Calculated properties

Compound; Symmetry; System; Method; Theoretical gap at face [eV]
potassium tetrafluorocuprate(II) (K2CuF4); Cmce; (001)-oriented surface, F termination above K2CuF2; r2SCAN; 1.41